Simulation summary

We ran r²SCAN on the (001) surface of Pd5GaAs (P4/mmm) (ending in 2 Pd over PdGa) and found that its WF is 4.9 eV.
We ran r2SCAN with the coupling to phonons on orthorhombic SrZnGe2 (Cmcm, #63) and found that its γ (r2SCAN, with SOC correction if any) is 4.23 mJ/(mol K²).
When rhombohedral SrTh(CN2)3 (R3, #146) is calculated with r²SCAN, the in-plane (ab) electron effective mass is 1.7 m0 and the effective electron mass in the c direction is 1.4 m0.
We ran PBEsol on orthorhombic Hf2PdSi2 (Immm, #71) (pressure: 4.5 GPa) and found that its frequency of the lowest Γ-point optical mode (negative values denote imaginary frequencies) is 120.8 cm-1.